AlCu₃FePd₃ (P4̄m2) | optB86b-vdW (remark: another spin order may be lower) | magnetic moment per formula unit 3.52 μB
N₄Pa₃Y (P4/nmm) | DFT (PBEsol) | magnetic moment per formula unit 0.00 μB
Hg₂Mn₂SeTe₃ (P3m1) | HSE06 hybrid DFT (remark: another spin order may be lower) | magnetic moment per formula unit 9.99 μB
Be₃MgTe₈Zn₄ (P1) | r2SCAN meta-GGA | magnetic moment per formula unit 0.00 μB
BeCdSi2P4 (I-42m) | r2SCAN meta-GGA | magnetic moment per formula unit 0.00 μB
Sb₂Th (P4/nmm) | DFT (PBE) | magnetic moment per formula unit 0.00 μB
B₃LiO₅ (P2₁) | r2SCAN meta-GGA | magnetic moment per formula unit 0.00 μB
Ag₂BiBrF₄ (C2/m) | HSE06 hybrid DFT | magnetic moment per formula unit 0.00 μB